Calculated properties

| Compound | Symmetry | Functional | B_R (300 K, r2SCAN) [GPa] |
|---|---|---|---|
| Ni12La | I4/mmm | r²SCAN, Reuss's bound at 300 K | 152.6 |